DFT results

When Cu2CdGeTe3Se (Cm) is calculated with r2SCAN+rVV10, the volume of the conventional unit cell is 428.0 Å³, the number of atoms in the cell is 16 and the volume per atom is 26.75 Å³.